Computed values

Sr2TeBr2 in R-3m
functional: rVV10
volume of the unit cell (hexagonal axes, 15 atoms): 554.2 Å³

Fe2LiP2 in I4/mmm
functional: PBEsol
conventional cell volume (Z = 2): 123.4 Å³

MoNi3O6 in C2/m
functional: r2SCAN+U
unit cell volume: 887.2 Å³
number of formula units Z: 8
volume per atom: 11.09 Å³

ordered In0.5Ga0.5Sb in Pna21
functional: HSE06
volume of the conventional unit cell: 509.1 Å³
number of atoms in the cell: 16

EuCd2Sb2 in P-3m1
functional: r²SCAN
conventional cell volume: 149.6 Å³
number of formula units Z: 1

AlIrVLi in F-43m
functional: PBEsol
volume of the conventional unit cell: 208.0 Å³
number of atoms in the cell: 16

C15 Rh2Y
functional: revTPSS
conventional cell volume (Z = 8): 415.9 Å³

PbFCl in F-43m
functional: PBE
unit-cell volume (Z = 4): 289.3 Å³

PbMnCdF6 in P312
functional: PBEsol
conventional cell volume (Z = 1): 144.2 Å³

PbHf2B in P63/mmc
functional: r²SCAN
volume of the unit cell: 153.7 Å³
number of atoms in the cell: 8

Sr4SbAs in Cmcm
functional: MACE-MPA-0 (machine-learned potential)
volume of the conventional unit cell: 855.8 Å³
number of formula units Z: 4

BiSb3SeTe5 in Cm
functional: SevenNet-0+D3(BJ) (machine-learned potential)
unit cell volume: 622.2 Å³
number of atoms in the cell: 20

Hg2Mg2Se3Te in P3m1
functional: LDA
cell volume V: 225.4 Å³
number of formula units Z: 1

Cs2MgPbSeS3 in Cm
functional: SevenNet-l3i5 (machine-learned potential)
volume of the unit cell: 537.1 Å³
number of formula units Z: 2
volume per atom: 33.57 Å³

InPd in Pm-3m
functional: rev-vdW-DF2
conventional cell volume: 35.80 Å³
number of atoms in the cell: 2
volume per atom: 17.90 Å³

Sr2CuNi2 in Immm
functional: r²SCAN
unit cell volume: 210.1 Å³
number of atoms in the cell: 10

SrAlBi2 in P4/mmm
functional: PBEsol
unit-cell volume: 113.6 Å³
number of atoms in the cell: 4
volume per atom: 28.39 Å³

ZnAu3Y4 in P4/mmm
functional: HSE06
unit-cell volume: 185.1 Å³
number of atoms in the cell: 8

Tl2SBr2Cl4 in I4/mmm
functional: PBEsol
cell volume (Z = 2): 467.9 Å³

C4H12Br6O4Ta2 in P-1
functional: r2SCAN+D3(BJ)
cell volume: 411.0 Å³
number of formula units Z: 1
volume per atom: 14.68 Å³

Cu3LaGe in Cm
functional: PET-OMat-S (machine-learned potential)
cell volume V: 178.1 Å³
number of formula units Z: 2

antiperovskite Sr3GeO in Pnma
functional: PBEsol
cell volume V (Z = 4): 505.3 Å³

La2Mg2Sb2N in I4/mmm
functional: LDA
unit-cell volume: 320.1 Å³
number of formula units Z: 2

Nb3VC2N2 in P3m1
functional: PBEsol
unit-cell volume (Z = 1): 83.45 Å³
volume per atom: 10.43 Å³